Mo5Al2C3 (#166) was studied in r²SCAN, where its unit cell volume (hexagonal axes) equals 382.8 Å³, its number of formula units Z equals 3 and its volume per atom equals 12.76 Å³.

TaNbCN (#160) was studied in GGA-PBEsol, where its unit cell volume (hexagonal axes, 12 atoms) equals 130.0 Å³.

Within HSEsol, orthorhombic Ba2SiO4 (Pnma) is found to have a unit cell volume (Z = 4) of 432.9 Å³ and a volume per atom of 15.46 Å³.

Within r²SCAN, VWCr2 (#164) is found to have a unit cell volume (72 atoms) of 1002 Å³.

PbO2 (Fm-3m) was studied in r²SCAN, where its unit cell volume equals 150.5 Å³ and its number of atoms in the cell equals 12.

Within MACE-MPA-0 (machine-learned potential), Ti4MoN5 (#166) is found to have a unit cell volume (hexagonal axes, 30 atoms) of 291.1 Å³.

In2Ga2S3Te (#6) was studied in GGA-PBEsol, where its unit cell volume equals 186.9 Å³, its number of formula units Z equals 1 and its volume per atom equals 23.37 Å³.

Ti2Cu2Si2AsP (P4mm) was studied in AM05, where its unit cell volume equals 109.2 Å³ and its number of atoms in the cell equals 8.

Within AM05, T′-La2CuO4 (I4/mmm) is found to have a unit cell volume of 197.8 Å³ and a number of atoms in the cell of 14.

Within SevenNet-0 (machine-learned potential), Pb2HfTiO6 (#25) is found to have a unit cell volume of 139.7 Å³ and a number of formula units Z of 1.

La3Pb7 (#65) was studied in HSE, where its unit cell volume equals 617.0 Å³ and its number of formula units Z equals 2.

Within r²SCAN, MgPdO2 (R-3m) is found to have a unit cell volume (hexagonal axes) of 125.0 Å³, a number of formula units Z of 3 and a volume per atom of 10.41 Å³.

Ba2Au4Ge3As (#115) was studied in r²SCAN, where its unit cell volume equals 229.1 Å³, its number of formula units Z equals 1 and its volume per atom equals 22.91 Å³.

Fe9Al2B9 (Cmcm) was studied in r²SCAN, where its unit cell volume (80 atoms) equals 684.8 Å³ and its volume per atom equals 8.560 Å³.

LaScO3 (R3c) was studied in MN15, where its unit cell volume (hexagonal axes, Z = 6) equals 395.2 Å³.

SrCu6In6 (#71) was studied in r²SCAN, where its unit cell volume (Z = 2) equals 468.0 Å³ and its volume per atom equals 18.00 Å³.

Na2ZnSnSTe3 (Cm) was studied in r²SCAN, where its unit cell volume equals 524.7 Å³, its number of formula units Z equals 2 and its volume per atom equals 32.80 Å³.

ScZn2SbO6 (#146) was studied in MACE-MPA-0 (machine-learned potential), where its unit cell volume (hexagonal axes, 30 atoms) equals 344.9 Å³.

SrS3 (#41) was studied in r²SCAN+D3(BJ), where its unit cell volume (16 atoms) equals 392.4 Å³ and its volume per atom equals 24.53 Å³.

Cs3Rb2BaI6 (C2/m) was studied in r²SCAN+rVV10, where its unit cell volume (24 atoms) equals 1219 Å³ and its volume per atom equals 50.81 Å³.

Within r²SCAN, Sc3TiGa4 (#51) is found to have a unit cell volume (16 atoms) of 286.2 Å³.

ScRh4Si2 (#136) was studied in r²SCAN, where its unit cell volume (14 atoms) equals 207.9 Å³.

Cm(CN2)Cl (#11) was studied in r²SCAN, where its unit cell volume equals 150.2 Å³ and its number of atoms in the cell equals 10.

Within r²SCAN, Y3Fe13B2 (#191) is found to have a unit cell volume of 246.4 Å³ and a number of atoms in the cell of 18.

TaVS5 (I4mm) was studied in GGA-PBE, where its unit cell volume (14 atoms) equals 448.1 Å³ and its volume per atom equals 32.00 Å³.

Mn3Ir (#194) was studied in SevenNet-0 (machine-learned potential), where its unit cell volume equals 94.17 Å³, its number of atoms in the cell equals 8 and its volume per atom equals 11.77 Å³.

Within r²SCAN+rVV10, Ca4Ag3Zn (#25) is found to have a unit cell volume of 209.5 Å³, a number of atoms in the cell of 8 and a volume per atom of 26.19 Å³.

Pt5Ge (#12) was studied in GGA-PBEsol, where its unit cell volume equals 180.9 Å³ and its number of formula units Z equals 2.

Within r²SCAN, VCu3 (#123) is found to have a unit cell volume (4 atoms) of 47.45 Å³.

Within GGA-PBE, GaAl5P5Sb (#8) is found to have a unit cell volume (24 atoms) of 533.0 Å³.

Within HSE06+D3, AgAsO3 (#148) is found to have a unit cell volume (hexagonal axes) of 348.6 Å³ and a number of atoms in the cell of 30.

Within GGA-PBEsol, Ca6HfS8 (#225) is found to have a unit cell volume of 1399 Å³ and a number of formula units Z of 4.